Computed values

When negative charge carriers (e⁻) in Na3InCl6 in P-31c is calculated with r2SCAN+SOC, the Seebeck coefficient S at T = 300 K and doping concentration 1e+18 cm⁻³ is -463 μV K⁻¹, the Seebeck coefficient S at T = 300 K and doping concentration 1e+19 cm⁻³ is -269 μV K⁻¹ and the Seebeck coefficient S at T = 300 K and doping concentration 1e+20 cm⁻³ is -101 μV K⁻¹.
When electrons in Sn2O(CN2) in Pccn is calculated with HSE06+SOC, the Seebeck coefficient S at T = 300 K and doping concentration 1e+18 cm⁻³ is -461 μV K⁻¹, the Seebeck coefficient S at T = 300 K and doping concentration 1e+19 cm⁻³ is -267 μV K⁻¹, the Seebeck coefficient S at T = 300 K and doping concentration 1e+20 cm⁻³ is -107 μV K⁻¹ and the Seebeck coefficient S at T = 300 K and doping concentration 1e+21 cm⁻³ is -38 μV K⁻¹.
We ran HSE06+SOC on hole-type charge carriers in NaGe3P3 in Pmc21 and found that its Seebeck coefficient S at T = 300 K and doping concentration 1e+18 cm⁻³ is 586 μV K⁻¹, its Seebeck coefficient S at T = 300 K and doping concentration 1e+19 cm⁻³ is 388 μV K⁻¹, its Seebeck coefficient S at T = 300 K and doping concentration 1e+20 cm⁻³ is 197 μV K⁻¹ and its Seebeck coefficient S at T = 300 K and doping concentration 1e+21 cm⁻³ is 49 μV K⁻¹.
When holes in Ba2Ti7O16 in R-3 is calculated with r2SCAN+SOC, the Seebeck coefficient S at T = 300 K and doping concentration 1e+18 cm⁻³ is 753 μV K⁻¹, the Seebeck coefficient S at T = 300 K and doping concentration 1e+19 cm⁻³ is 555 μV K⁻¹, the Seebeck coefficient S at T = 300 K and doping concentration 1e+20 cm⁻³ is 359 μV K⁻¹ and the Seebeck coefficient S at T = 300 K and doping concentration 1e+21 cm⁻³ is 168 μV K⁻¹.
We ran HSE06+SOC on hole-type charge carriers in grossite (CaAl4O7) (remark: The holes are so heavy that they may hop rather than move in bands, which the calculation assumes) and found that its Seebeck coefficient S at T = 300 K and doping concentration 1e+18 cm⁻³ is 738 μV K⁻¹, its Seebeck coefficient S at T = 300 K and doping concentration 1e+19 cm⁻³ is 540 μV K⁻¹, its Seebeck coefficient S at T = 300 K and doping concentration 1e+20 cm⁻³ is 345 μV K⁻¹ and its Seebeck coefficient S at T = 300 K and doping concentration 1e+21 cm⁻³ is 163 μV K⁻¹.
We ran r2SCAN+SOC on electrons in Na2AuSb in Cmcm (remark: The undoped crystal's own electrons and holes change the coefficient by 10 μV/K or more up to 10¹⁸ per cm³ at 600 K and up to 10¹⁹ at 900 K, and the second set's often at heavier doping and lower temperature too. Those values hang on the gap, and on giving electrons and holes the same relaxation time. r2SCAN usually makes a gap too narrow. HSE06 gives these bands a gap of 0.53 eV) and found that its Seebeck coefficient S at T = 300 K and doping concentration 1e+18 cm⁻³ is -376 μV K⁻¹, its Seebeck coefficient S at T = 300 K and doping concentration 1e+19 cm⁻³ is -194 μV K⁻¹ and its Seebeck coefficient S at T = 300 K and doping concentration 1e+20 cm⁻³ is -74 μV K⁻¹.
When hole-type charge carriers in BiInAl2S6 in C2/c is calculated with r2SCAN+SOC, the Seebeck coefficient S at T = 300 K and doping concentration 1e+18 cm⁻³ is 520 μV K⁻¹, the Seebeck coefficient S at T = 300 K and doping concentration 1e+19 cm⁻³ is 323 μV K⁻¹, the Seebeck coefficient S at T = 300 K and doping concentration 1e+20 cm⁻³ is 144 μV K⁻¹ and the Seebeck coefficient S at T = 300 K and doping concentration 1e+21 cm⁻³ is 37 μV K⁻¹.
When negative charge carriers (e⁻) in Ba2AlH7 in C2/c is calculated with HSE06+SOC, the Seebeck coefficient S at T = 300 K and doping concentration 1e+18 cm⁻³ is -609 μV K⁻¹, the Seebeck coefficient S at T = 300 K and doping concentration 1e+19 cm⁻³ is -411 μV K⁻¹, the Seebeck coefficient S at T = 300 K and doping concentration 1e+20 cm⁻³ is -219 μV K⁻¹ and the Seebeck coefficient S at T = 300 K and doping concentration 1e+21 cm⁻³ is -63 μV K⁻¹.
When negative charge carriers (e⁻) in CuAlGeTe4 in I-4 is calculated with HSE06+SOC, the Seebeck coefficient S at T = 300 K and doping concentration 1e+18 cm⁻³ is -377 μV K⁻¹, the Seebeck coefficient S at T = 300 K and doping concentration 1e+19 cm⁻³ is -189 μV K⁻¹ and the Seebeck coefficient S at T = 300 K and doping concentration 1e+20 cm⁻³ is -59 μV K⁻¹.
When hole-type charge carriers in ordered Sn0.25Ge0.75Te in Pmn21 is calculated with HSE06+SOC, the Seebeck coefficient S at T = 300 K and doping concentration 1e+18 cm⁻³ is 434 μV K⁻¹, the Seebeck coefficient S at T = 300 K and doping concentration 1e+19 cm⁻³ is 249 μV K⁻¹, the Seebeck coefficient S at T = 300 K and doping concentration 1e+20 cm⁻³ is 111 μV K⁻¹ and the Seebeck coefficient S at T = 300 K and doping concentration 1e+21 cm⁻³ is 45 μV K⁻¹.
We ran HSE06+SOC on holes in BeGeSb2 in I-42d and found that its Seebeck coefficient S at T = 300 K and doping concentration 1e+18 cm⁻³ is 375 μV K⁻¹, its Seebeck coefficient S at T = 300 K and doping concentration 1e+19 cm⁻³ is 196 μV K⁻¹ and its Seebeck coefficient S at T = 300 K and doping concentration 1e+20 cm⁻³ is 66 μV K⁻¹.
We ran HSE06+SOC on negative charge carriers (e⁻) in YBi(AsO4)2 in I-4m2 and found that its Seebeck coefficient S at T = 300 K and doping concentration 1e+18 cm⁻³ is -527 μV K⁻¹, its Seebeck coefficient S at T = 300 K and doping concentration 1e+19 cm⁻³ is -332 μV K⁻¹, its Seebeck coefficient S at T = 300 K and doping concentration 1e+20 cm⁻³ is -154 μV K⁻¹ and its Seebeck coefficient S at T = 300 K and doping concentration 1e+21 cm⁻³ is -38 μV K⁻¹.